{"compound": "GdGa2AlO6", "space_group": "Cm", "method": "DFT (PBEsol)", "unit-cell volume (Z = 2) [Å³]": 237.4, "volume per atom [Å³]": 11.87}
{"compound": "Ag3 Ba3 In1", "space_group": "No. 63", "method": "r2SCAN meta-GGA", "unit-cell volume [Å³]": 924.0, "number of formula units Z": 4}
{"compound": "Ag1 Ga1 Ni8 Zr2", "space_group": "No. 160", "method": "DFT (PBE)", "unit-cell volume (hexagonal axes) [Å³]": 476.4, "number of atoms in the cell": 36}
{"compound": "Al4 La1 Pr1", "space_group": "No. 216", "method": "r2SCAN meta-GGA", "unit-cell volume [Å³]": 530.6, "number of formula units Z": 4, "volume per atom [Å³]": 22.11}